First-principles data

When Na2TlPuI6 [R3, rhombohedral] is calculated with r²SCAN+rVV10, the volume magnetization μ$_{0M}$ is 0.14 T.
We ran DFT (r2SCAN) on Mg3Zn2Ga4 [C2/m] and found that its width of the hyperbolic region is 0.00 eV and its mean imaginary dielectric constant ε₂ due to interband transitions at wavelengths of 800 to 2500 nm is 39.